Simulation summary

* AuCuSb (F-43m): optB88-vdW volume of the unit cell 260.4 Å³, number of atoms in the cell 12
* cubic V₆RhGa (Pm-3): DFT (PBEsol) volume of the unit cell 105.9 Å³, number of formula units Z 1
* tetragonal MoSn₂ (I4/mcm): DFT-LDA volume of the unit cell (12 atoms) 239.4 Å³, volume per atom 19.95 Å³
* La4Zn3 (R-3): DFT (PBEsol) volume of the unit cell (hexagonal axes, 42 atoms) 1087 Å³